Computed values

formula, symmetry, case, method, work of adhesion to Zn(0001) (r2SCAN+rVV10) [J/m²]
ZrCuSiAs, P4/nmm, "partner: Zn(0001), face: (1 1 0)", r²SCAN+rVV10, 1.96